Computed values

WC gives tetragonal AlCo₂La₂As (P4mm) (remark: another spin order may be lower) a net magnetic moment of 0.91 μB/formula unit.
r2SCAN+rVV10 gives rhombohedral CaZnC₂O₆ (R-3) a net magnetic moment of 0.00 μB/formula unit.
rVV10 predicts that cubic Co₂₁Zr₂B₆ (Fm-3m) has a net magnetic moment of 19.39 μB/formula unit.
r2SCAN meta-GGA predicts that cubic GaZrIr₂ (Fm-3m) has a net magnetic moment of 0.99 μB/formula unit.
r2SCAN+rVV10 gives Na4Sr2SnAs4 (P63cm) a net magnetic moment of 0.00 μB/formula unit.
vdW-DF-cx predicts that cubic FeRu (Pm-3m) (remark: other calculations of this phase find no net moment) has a net magnetic moment of 2.92 μB/formula unit.
DFT (PBEsol) gives MoAg8 (I4/mmm) (remark: another spin order may be lower) a net magnetic moment of 2.96 μB/formula unit.
r2SCAN meta-GGA predicts that tetragonal InGd₂Ge₂ (P4/mbm) has a net magnetic moment of 0.00 μB/formula unit.